DFT results

monoclinic InSbSeS₂ [P2₁/m] by r2SCAN+rVV10 -> monolayer electron affinity χ 4.24 eV, single-layer thickness (outermost atoms, center to center) 5.79 Å, interlayer distance in the bulk crystal 6.23 Å, nearest atom-pair distance across the interlayer gap 3.20 Å